Mo1 Nb1 W4 (space group #2); SevenNet-l3i5 (machine-learned potential); mean atomic volume 16 Å3/atom
Cu1 S5 Y6 (space group #12); DFT (r2SCAN); unscreened Drude plasma frequency ħω_p 2.56 eV; lowest of the three principal unscreened plasma energies 2.26 eV; lowest volume plasmon energy E_p 17.28 eV; localized surface plasmon resonance quality factor −ε_1/ε_2 at 633 nm 0.61; solar absorptance α_s (opaque) 46 %; T_vis of a 10 nm film 52 %
As2S2Se (space group R3m); r2SCAN+D3(BJ); mean atomic volume 21 Å3/atom
Pt7 Sb2 Sn1 (space group #139); DFT (r2SCAN); real part of the relative permittivity at 633 nm -6.3; ε″(633 nm) 21
cubic Sc₂O₃(100)/monoclinic HfZrO₄(001) [ferroelectric hafnia (100)]; r2SCAN+rVV10; interface separation energy 1.86 J m-2; shortest film–substrate distance 2.08 Å; interface dipole potential step ΔV -0.339 eV
a-Ta₂O₅, cerium-for-tantalum substitution; hybrid DFT (HSE06) (remark: this method missed its lab check; a learned potential made the glass); σ of the vertical level E − E_V over sites, q = 0 → -1 0.52 eV; σ of the vertical level E − E_V over sites, q = -1 → -2 0.33 eV; σ of the vertical level E − E_V over sites, q = -2 → -1 0.30 eV
In4 Ni1 (space group #229); DFT (r2SCAN); Ni 3d contribution to N(E_F) in states per eV per Ni atom 0.63; In 5s contribution to N(E_F) in states per eV per In atom 0.075; In 5p contribution to N(E_F) in states per eV per In atom 0.42
Mo2 Se4 Te2 W1 (space group #156); hybrid DFT (HSE06); computed bandgap energy 0.8 eV
As2 Sn3 (space group #166); r2SCAN, from the Fermi surface; average Drude plasma frequency calculated with r2SCAN 5.07 eV
Br4 C1 N2 S3 (space group #33), P = 1 GPa; rVV10; minimum optical phonon frequency ω_min at the Γ point (imaginary modes negative) 33.69 cm-1
Br1 I1 K2 (space group #123); DFT-PBEsol; minimum optical phonon frequency ω_min at the Γ point (imaginary modes negative) 32.98 cm-1; average high-frequency dielectric constant 2.775; directionally averaged long-wavelength refractive index 1.666; birefringence (n_e − n_o) -0.005
La1 Ni1 P2 V1 (space group #119); DFT (r2SCAN); imaginary part of the interband dielectric function at 0.5 eV 26; imaginary part of the interband dielectric function at 0.75 eV 21; imaginary part of the interband dielectric function at 1 eV 24; imaginary part of the interband dielectric function at 1.25 eV 23; imaginary part of the interband dielectric function at 1.5 eV 21; imaginary part of the interband dielectric function at 2 eV 17
Ga1 Mn3 Se8 V1 (space group #160), 300 K; DFT (r2SCAN); phonon frequency below which 50% of the heat is carried for a grain size of 100 nm 38 cm-1; phonon frequency below which 90% of the heat is carried for a grain size of 100 nm 92 cm-1
distrontium stannate (space group #138), (100) slab, terminated by a half-occupied layer of O, with O beneath, from the bulk band edges; hybrid DFT (HSE06); surface electron affinity (EA) 2.5 eV
Al1 Cl6 Li1 Rb2 (space group #225); hybrid DFT (HSE06); computed minimum vertical band gap 5.481 eV
C₁₀H₂₀MgO₁₂ (space group #2); r2SCAN+rVV10; m_h at 10° to [100] 2.9 mₑ; hole effective mass at 17° from the normal to the ac plane 7.3 mₑ
monocalcium gallate (space group #227); WC; formation enthalpy -2.2 eV per atom
geikielite (magnesium metatitanate) (space group #148); DFT-PBEsol; formation enthalpy -3.1 eV per atom [experiment: formation enthalpy = -1573.6 kJ/mol]
Ba2 Sn1 (space group #62), barium self-interstitial; r2SCAN with HSE06 band edges; (+2/+1) thermodynamic transition level above the valence band edge 0.34 eV; (+2/+1) thermodynamic transition level below the conduction band edge 0.02 eV; (+1/0) thermodynamic transition level above the valence band edge 0.36 eV; (+1/0) thermodynamic transition level below the conduction band edge 0.01 eV
Cs2 Hg1 S8 Sb4 (space group #2); r2SCAN+rVV10; energy above the ground-state hull 5 meV atom⁻¹; atomization energy per atom 3.16 eV per atom; mass density 4.39 g/cc; E_form (SOC) -0.620 eV per atom
Co1 Fe1 Sn1 Ti1 (space group #216), (110) slab, d_slab = 8.5 Å; DFT-PBEsol (remark: doubtful); net magnetic moment μ 0.0 μ_B/atom
As3 Cs1 O12 Zr2 (space group #167); DFT (r2SCAN); Pugh's ductility index (B/G) 2.20; longitudinal speed of sound 5.94 km s⁻¹; shear-wave speed c_s 3.16 km s⁻¹; mean sound speed 3.53 km s⁻¹; Debye temperature (Θ_D) 413 K; minimum phonon thermal conductivity 1.1 W/(m K)
Pd3Ni7 (space group P-6m2); DFT (r2SCAN); a 2.599 Å; cell length c 20.76 Å
K2VF6 (space group C2/m); r2SCAN+U; m_h at 4° to [100] 9.0 mₑ; hole effective mass at 4 degrees from the direction perpendicular to the ab plane 13 mₑ; b-axis hole mass m_h,b 14 mₑ